Simulation summary

Pd5InAs (P4/mmm) by rVV10 => volume of the conventional unit cell 119.7 Å³, number of formula units Z 1
ordered AlAs0.4Sb0.6 (R3m, no. 160) by HSE06 => volume of the conventional unit cell (hexagonal axes) 801.4 Å³, number of atoms in the cell 30, volume per atom 26.71 Å³
Mg2GeSiN4 (P2_1, no. 4) by PET-OMAD-S (machine-learned potential) => volume of the conventional unit cell 179.4 Å³, number of formula units Z 2, volume per atom 11.21 Å³
ω-iron by EAM (force field) => volume of the conventional unit cell 35.54 Å³, number of atoms in the cell 3
La3InN2 (P63/mmc) by PET-OMat-S (machine-learned potential) => volume of the conventional unit cell 280.5 Å³, number of atoms in the cell 12, volume per atom 23.38 Å³
AgVOF5 (P4, no. 75) by r2SCAN+U+rVV10 => volume of the conventional unit cell 121.6 Å³, number of atoms in the cell 8
FeSeI (I212121) by r²SCAN => volume of the conventional unit cell (Z = 4) 393.7 Å³
CsAg2CeCl6 (cesium silver cerium chloride) (R-3, no. 148) by r2SCAN+U => volume of the conventional unit cell (hexagonal axes) 1042 Å³, number of formula units Z 3
AgHg2InS4 (silver mercury indium sulfide) (Cm, no. 8) by r²SCAN => volume of the conventional unit cell (Z = 2) 405.8 Å³
Cu2Cr3SbSe8 (R-3m, no. 166) by r²SCAN => volume of the conventional unit cell (hexagonal axes, Z = 3) 885.8 Å³
Ba2HgGeO5 (Pmm2, no. 25) by PBE => volume of the conventional unit cell 159.7 Å³, number of formula units Z 1
CrW3 intermetallic (Immm, no. 71) by PBEsol => volume of the conventional unit cell 117.4 Å³, number of formula units Z 2, volume per atom 14.68 Å³
Nb3Sb (niobium antimonide) (Pm-3n, no. 223) by PET-MAD-S 1.6 (machine-learned potential) => volume of the conventional unit cell (Z = 2) 148.1 Å³
BaNiNpS3 (Cmcm) by r²SCAN => volume of the conventional unit cell (Z = 4) 546.0 Å³
NaTlS (sodium thallium sulfide) (R-3m, no. 166) by r2SCAN+rVV10 => volume of the conventional unit cell (hexagonal axes) 473.0 Å³, number of formula units Z 6
Ag3AsS4 (silver thioarsenate) (I-42m, no. 121) by LDA => volume of the conventional unit cell (16 atoms) 339.2 Å³
Pd7PtGe4Si4 (Pm, no. 6) by PBEsol => volume of the conventional unit cell 243.8 Å³, number of formula units Z 1
LaPtGe2Al (I4mm) by AM05 => volume of the conventional unit cell 197.4 Å³, number of atoms in the cell 10, volume per atom 19.74 Å³
Pd5Zn intermetallic (C2/m, no. 12) by HSE06 => volume of the conventional unit cell 176.9 Å³, number of formula units Z 2
Y5Pt2In intermetallic (I4/mcm, no. 140) by r²SCAN => volume of the conventional unit cell (32 atoms) 833.6 Å³
In2TeP (Ama2, no. 40) by WC => volume of the conventional unit cell (Z = 8) 845.9 Å³, volume per atom 26.43 Å³
ordered Cd0.75Hg0.25Se0.25Te0.75 (R3m, no. 160) by Stillinger-Weber (force field) => volume of the conventional unit cell (hexagonal axes) 775.5 Å³, number of atoms in the cell 24, volume per atom 32.31 Å³
InGa2Al (P4/mmm) by OFR2 => volume of the conventional unit cell 76.61 Å³, number of formula units Z 1
L12-ordered AgAu3 by PET-MAD-S 1.6 (machine-learned potential) => volume of the conventional unit cell 70.75 Å³, number of atoms in the cell 4, volume per atom 17.69 Å³